Simulation summary

Calculations on tetragonal BaScAu2 (#123) with r2SCAN meta-GGA yield a unit cell volume of 97.96 Å³ and a number of atoms in the cell of 4.
With MACE-MPA-0 (machine-learned potential), we obtain for orthorhombic Zr2Zn3 (#63) a volume of the conventional unit cell of 358.4 Å³ and a number of atoms in the cell of 20.
Calculations on cubic TiMoCu (#216) with r2SCAN meta-GGA yield a cell volume of 215.3 Å³, a number of formula units Z of 4 and a volume per atom of 17.94 Å³.
With r²SCAN+U+rVV10, we obtain for rhombohedral ScF3 (#167) a unit cell volume (hexagonal axes) of 340.1 Å³ and a number of atoms in the cell of 24.
Calculations on trigonal ZrNiCuAl (#164) with r2SCAN meta-GGA yield a cell volume V (Z = 2) of 119.1 Å³.
Calculations on tetragonal Th2Ge (#140) with r2SCAN meta-GGA yield a unit cell volume of 335.8 Å³, a number of atoms in the cell of 12 and a volume per atom of 27.98 Å³.
With GGA-PBEsol, we obtain for Y4IrSe3 (Cmmm) a unit cell volume (16 atoms) of 376.1 Å³.
With PET-OMAD-S (machine-learned potential), we obtain for cubic MgIrAgIn (#216) a unit cell volume (16 atoms) of 267.6 Å³ and a volume per atom of 16.72 Å³.
Calculations on hexagonal UOs2 (#194) with r2SCAN meta-GGA yield a unit cell volume of 212.3 Å³, a number of atoms in the cell of 12 and a volume per atom of 17.69 Å³.
With GGA-PBEsol, we obtain for tetragonal Pt2Ni2CuRu3 (#107) a unit cell volume of 205.8 Å³ and a number of formula units Z of 2.
Calculations on 3C-SiC with GGA-PBEsol yield a unit cell volume (Z = 4) of 83.28 Å³ and a volume per atom of 10.41 Å³.
Calculations on orthorhombic MgV2O5 (#63) with r2SCAN meta-GGA yield a volume of the conventional unit cell (32 atoms) of 403.5 Å³.
With r2SCAN meta-GGA, we obtain for tetragonal Ta3WMn2 (#123) a volume of the unit cell (6 atoms) of 90.65 Å³ and a volume per atom of 15.11 Å³.
Calculations on orthorhombic KScZr2O6 (#38) with r2SCAN meta-GGA yield a volume of the unit cell of 282.4 Å³ and a number of atoms in the cell of 20.
Calculations on cubic Rb6VCl8 (#225) with r²SCAN+U+rVV10 yield a unit cell volume (Z = 4) of 2110 Å³ and a volume per atom of 35.16 Å³.
Calculations on cubic Ru3Sn4Sb3 (#229) with r2SCAN meta-GGA yield a unit cell volume of 829.2 Å³ and a number of formula units Z of 4.
With HSE06 hybrid DFT, we obtain for cubic PtAs2 (#205) a unit cell volume of 213.8 Å³ and a number of atoms in the cell of 12.
Calculations on Ga2AlSb3 (Cm) with MACE-MPA-0 (machine-learned potential) yield a unit cell volume (Z = 4) of 714.9 Å³.
Calculations on orthorhombic Sr3In2SnGe (#44) with r²SCAN+SOC yield a volume of the conventional unit cell (Z = 2) of 453.9 Å³.
With LAK, we obtain for palmierite-type Ba3V2O8 a unit cell volume (hexagonal axes, Z = 3) of 635.7 Å³.
With GGA-PBE, we obtain for trigonal MgNiO2 (#156) a unit cell volume (12 atoms) of 113.6 Å³.
With MACE-MPA-0 (machine-learned potential), we obtain for Li2TaNbO6 (R3) a unit-cell volume (hexagonal axes) of 350.7 Å³ and a number of formula units Z of 3.
Calculations on YGa (I41/amd) with r2SCAN meta-GGA yield a volume of the unit cell (16 atoms) of 381.3 Å³.
Calculations on trigonal ordered MoS0.5Se1.5 (#156) with GFN1-xTB (tight binding) (remark: doubtful: it relaxed to a cell whose proportions differ from the given one's by over 8%) yield a cell volume V of 117.5 Å³, a number of atoms in the cell of 6 and a volume per atom of 19.59 Å³.